crystal & system & functional & remark & result \\
\hline
P_Ge or P_Si at the Si$_{0.5}$Ge$_{0.5}$/Si(110) interface & areal density 1.19 × 10¹⁴ cm⁻² & DFT-r2SCAN & the alloy is an ordered stand-in & dopant segregation energy (interface minus Si bulk) 0.00 eV; interfacial segregation energy relative to bulk Si$_{0.5}$Ge$_{0.5}$ -0.03 eV; partition energy ΔE$_{part}$ (Si$_{0.5}$Ge$_{0.5}$ − Si) 0.03 eV \\
B substituting for Si at the C54-TiSi$_2$(311)/Si(111) interface & areal density 1.3 × 10¹⁴ cm⁻² & DFT-r2SCAN & another sort of site lies lower; a nearly equal site gives another shift; the contact is strongly strained; the reference site may not be converged; a lone dopant may differ; an idealized interface; this method failed its lab check & dopant segregation energy (interface minus Si bulk) -0.74 eV; impurity segregation energy at the interface with respect to bulk TiSi$_2$ (C54) -1.63 eV; dopant partitioning energy, C54-TiSi$_2$ relative to Si 0.89 eV \\
C in place of Si at the interface of SiO2 on Si(001), model with a dimer & 1.69×10¹⁴ per cm² & DFT-HSE06 & an idealized interface; this method failed its lab check & dopant segregation energy (interface minus Si bulk) -0.83 eV; ΔV$_{dopant}$ (electron energy, SiO$_2$ − Si) 0.01 eV \\
Sn in place of Al, Ga or In at the interface of In0.5Al0.5As on In0.5Ga0.5As(001) & 0.72×10¹⁴ per cm² & DFT-r2SCAN & - & interfacial segregation energy relative to bulk In$_{0.5}$Ga$_{0.5}$As 0.06 eV; interfacial segregation energy relative to bulk In$_{0.5}$Al$_{0.5}$As -0.16 eV \\
substitutional Ga at the SiO$_2$/Si(001) interface, Si site, dimer model & areal density 1.69 × 10¹⁴ cm⁻² & DFT-r2SCAN & a nearly equal site gives another shift; an idealized interface; this method failed its lab check & dopant segregation energy (interface minus Si bulk) -0.05 eV \\
boron occupying the germanium site at the interface of GaAs grown on (110)-oriented germanium & areal density 1.46 × 10¹⁴ cm⁻² & DFT-HSE06 & - & dopant segregation energy (interface minus Ge bulk) 0.04 eV \\
platinum substitution for nickel at the NiSi(010)/Si(001) interface & areal density 0.84 × 10¹⁴ cm⁻² & DFT-r2SCAN & an idealized interface; this method failed its lab check & interfacial segregation energy relative to bulk NiSi -0.54 eV; change in n-type Schottky barrier height (doped − undoped) -0.01 eV \\